Computed values

lanthanum tin oxide La3SnO6 (Cmc21), Sn-119 Moessbauer spectrometry by DFT (r2SCAN) → isomer shift against CaSnO3 or SnO2 (Sn) 1.83 mm/s, quadrupole splitting (Sn) 0.74 mm/s, field gradient Vzz (Sn) -7.78 ×10²¹ V/m², field gradient's asymmetry (Sn) 0.95
Mg2Ga4Sn (P-1), 119Sn Mössbauer spectrum by DFT (r2SCAN) → isomer shift against CaSnO3 or SnO2 (Sn) 2.44 mm/s, quadrupole splitting (Sn) 0.74 mm/s, field gradient Vzz (Sn) -8.00 ×10²¹ V/m², field gradient's asymmetry (Sn) 0.85
Zr-Rh-Sn compound ZrRhSn (P-62m), Sn-119 Moessbauer spectrometry by DFT (r2SCAN) → isomer shift against CaSnO3 or SnO2 (Sn) 1.50 mm/s, quadrupole splitting (Sn) 0.41 mm/s, field gradient Vzz (Sn) -4.87 ×10²¹ V/m², field gradient's asymmetry (Sn) 0.36
Sr-Pd-Ga-Sn compound SrPdGaSn (R3m), Sn-119 Moessbauer spectrometry by DFT (r2SCAN) → isomer shift against CaSnO3 or SnO2 (Sn) 1.99 mm/s, quadrupole splitting (Sn) 0.14 mm/s, field gradient Vzz (Sn) -1.71 ×10²¹ V/m², field gradient's asymmetry (Sn) 0.00